DFT results

GaN, pair made of Cd substituting for Ga and a Be interstitial defect by HSE (remark: shallow levels aren't counted) => only stable charge 1 e
c-In2O3, pair made of F substituting for O and Zr substituting for In by HSE (remark: shallow levels aren't counted) => only stable charge 2 e